Calculated properties

Within r2SCAN+D3(BJ)-ATM, the (010) surface of Ga₂AlAsSe₃ in Cm, No. 8 (slab thickness = 9.7 Å) (remark: doubtful: the cell's symmetry or starting geometry may have kept it from a lower structure) is found to have a surface formation energy of 0.61 J/m2. VMnFeGa in F-43m, No. 216 (uniaxial strain ε = +2.4% along [111]) was studied in MS-B86bl (remark: doubtful), where its density of electronic states g(E) within roughly 0.2 eV on either side of the Fermi level equals 0.592 states/eV per atom, its ⟨vF⟩ equals 1.963 10⁵ m/s, its spin polarization around the Fermi energy equals -93.22 % and its highest spin magnetic moment among all atomic sites equals 1.286 μB. Within r2SCAN+rVV10, NiZrTe₂ in Cmce, No. 64 is found to have a λ_dip (reflectance) of 520 nm and a reflectance at the local minimum of the reflection spectrum of 34 %. Nb₅In₃ in Cmmm, No. 65 was studied in LDA, where its density of electronic states g(E) within roughly 0.2 eV on either side of the Fermi level equals 0.644 states/eV per atom. PrNiSb2 in P4/nmm was studied in r2SCAN, where its hyperbolic bandwidth equals 0.00 eV and its average interband ε₂ between 800 and 2500 nm equals 37. Ru2FeSn in Fm-3m was studied in r2SCAN, where its L* (CIELAB colour) equals 81, its color coordinate a* equals -3, its b* equals 1 and its chroma C* equals 3. The (010) surface of YNbN2 in Pnma (8.1 Å film) was studied in PBEsol, where its work function φ equals 3.40 eV. BaMg2IrIn in P4/mmm was studied in r2SCAN, where its net magnetic moment μ equals 0.04 μ_B/atom. Within r2SCAN, LiSr₂(CN₂)I₃ in Fd-3m, No. 227 is found to have a theoretical band gap Eg of 4.70 eV. Br on Se's site in SrCuSeF in P4/nmm was studied in r2SCAN with HSE06 band edges, where its 0–0 transition energy for hole capture starting from charge state -1 equals 1.68 eV, its relaxation energy for hole capture in charge state -1 equals 0.55 eV, its mean phonon energy Eph for capture of a hole by the -1 charge state equals 19 meV, its Huang–Rhys factor (lower bound) for hole capture in the -1 charge state equals 29.2, its classical activation energy for non-radiative capture of a hole by the defect with charge -1 equals 0.57 eV and its free-to-bound emission peak (radiative hole capture, initial q = -1) equals 1.12 eV. PbMgS₂ in R-3m, No. 166 was studied in r2SCAN, where its E_above_hull equals 67 meV per atom, its E_coh equals 3.71 eV/atom, its crystallographic density Dx equals 5.57 g cm⁻³ and its E_form (SOC) equals -1.042 eV/atom. Within r2SCAN with HSE06 band edges, Tb incorporated on the In sublattice in AlInO$_3$ in P6$_3$/mmc (under the most favorable growth conditions for the defect) is found to have an E_form (EF at midgap) of 0.90 eV. Within r2SCAN+rVV10, NiCoMnS₃ in P2₁/m, No. 11 is found to have a Vzz(Ni) of 3.38 ×10²¹ V/m², a η of the EFG at Ni of 0.95, an unsigned quadrupole coupling constant (QCC) of Ni of 13.2 MHz, a highest-frequency Ni NQR line of 7.54 MHz, a Vzz(Co) of -5.10 ×10²¹ V/m² and a η of the EFG at Co of 0.51. Ba2Pd2Ag in C2/m was studied in GAM, where its theoretical band gap Eg equals 0.00 eV. Within r2SCAN+rVV10, F-43m CdSe(110) on Cmcm BaPdS2(110) is found to have an ideal work of separation (W_sep) of 0.566 J/m2, a shortest interatomic distance across the interface of 2.60 angstrom and an interfacial dipole energy of 1.87 eV. Sr₄Ru₆O₁₈Cl in I23, No. 197 was studied in HSE06, where its theoretical band gap Eg equals 0.58 eV.